DFT results

* AlGa$_{3}$N$_{4}$ (Imm2): PBE+D3(BJ) cell volume 209.1 Å³, number of atoms in the cell 16
* HgAl$_{4}$As$_{4}$Se (R3m): PBEsol unit cell volume (hexagonal axes) 717.0 Å³, number of formula units Z 3
* Nb5Si3 (I4/mcm): PBE cell volume V (32 atoms) 519.7 Å³, volume per atom 16.24 Å³
* Sc$_{2}$In$_{3}$GaN$_{6}$ (C2/m): PET-OMAD-S (machine-learned potential) unit cell volume 278.2 Å³, number of formula units Z 2, volume per atom 11.59 Å³
* GeBi$_{4}$Te$_{7}$ (P$\bar{3}$m1): rev-vdW-DF2 unit cell volume (Z = 1) 400.0 Å³, volume per atom 33.33 Å³
* CuAu-I AlGaAs$_{2}$: PW91 unit cell volume 94.77 Å³, number of formula units Z 1, volume per atom 23.69 Å³
* CrCo$_{8}$ (I4/mmm): PBEsol (remark: doubtful) cell volume V 188.0 Å³, number of atoms in the cell 18
* Ta$_{2}$SnSi$_{3}$C$_{6}$ (P1): r2SCAN cell volume 154.1 Å³, number of atoms in the cell 12, volume per atom 12.85 Å³
* TiW$_{6}$Al (R$\bar{3}$m): MS1 unit-cell volume (hexagonal axes) 372.1 Å³, number of formula units Z 3
* Hf$_{5}$Co (P4/mmm): HISS cell volume 121.6 Å³, number of formula units Z 1
* Ge$_{4}$O$_{2}$SBr$_{2}$ (C2/m): r2SCAN cell volume (18 atoms) 389.3 Å³, volume per atom 21.63 Å³
* PbHg4CdZn3Sn3O16 (P2): r2SCAN unit cell volume (Z = 1) 380.5 Å³
* TlAgMg$_{3}$Te$_{5}$ (P1): r2SCAN+rVV10 volume of the unit cell (Z = 1) 338.6 Å³
* Sr$_{2}$CrN$_{3}$ (P$\bar{1}$): PBEsol conventional cell volume 182.2 Å³, number of atoms in the cell 12
* Hg$_{4}$SrAs$_{2}$ (R$\bar{3}$m): PBEsol unit cell volume (hexagonal axes) 512.6 Å³, number of atoms in the cell 21
* Mg$_{2}$In$_{4}$SbAs (Cc): PBEsol volume of the conventional unit cell 785.9 Å³, number of atoms in the cell 32
* CuHg$_{2}$GaTeS$_{3}$ (Cm): optPBE-vdW volume of the unit cell (16 atoms) 406.9 Å³, volume per atom 25.43 Å³
* Cs$_{6}$Au$_{2}$ICl$_{2}$ (C2/m): r2SCAN+rVV10 unit cell volume (Z = 2) 1104 Å³, volume per atom 50.20 Å³
* NaCuHgSnSSe3 (P1): PET-MAD-S 1.6 (machine-learned potential) unit cell volume (Z = 1) 211.9 Å³, volume per atom 26.49 Å³
* tetragonal rutile SnO$_{2}$: GAM cell volume V 76.07 Å³, number of formula units Z 2
* BeTe$_{3}$ (P$\bar{4}$2$_{1}$m): PBEsol conventional cell volume 232.3 Å³, number of formula units Z 2
* HfTiZr$_{2}$O$_{8}$ (P1): PBEsol (remark: doubtful: this method may have relaxed the cell to another structure than the given one) volume of the unit cell 133.5 Å³, number of atoms in the cell 12
* Hg$_{6}$S$_{5}$Se (P3m1): PBEsol unit-cell volume (Z = 1) 311.0 Å³
* Sr3ZnAl3Si2 (P-62m): PBEsol cell volume 202.0 Å³, number of formula units Z 1
* Zr$_{3}$RuO (Cmcm): r2SCAN volume of the conventional unit cell (Z = 4) 335.8 Å³
* Pb$_{3}$Sn$_{2}$S$_{5}$ (C2/m): PBEsol (remark: doubtful: it relaxed to a cell whose proportions differ from the given one's by over 8%) conventional cell volume 497.1 Å³, number of atoms in the cell 20
* K₂TiI₂Cl₄ (I4/mmm): r2SCAN+rVV10 unit cell volume 547.0 Å³, number of atoms in the cell 18
* In$_{3}$AlN$_{2}$Sb$_{2}$ (Pm): HSE12s cell volume 164.5 Å³, number of atoms in the cell 8
* In$_{4}$Ga$_{2}$As$_{3}$Sb$_{3}$ (C2): PET-OMAD-S+D3(BJ) (machine-learned potential) unit cell volume (24 atoms) 676.4 Å³, volume per atom 28.18 Å³
* Cd$_{2}$HgTe$_{3}$ (C222$_{1}$): Stillinger-Weber (force field) volume of the unit cell (24 atoms) 813.3 Å³
* Sc2BeZn (Fm-3m): r2SCAN cell volume V (16 atoms) 277.1 Å³
* zinc-blende AlAs (F-43m): GFN1-xTB (tight binding) unit-cell volume (8 atoms) 173.6 Å³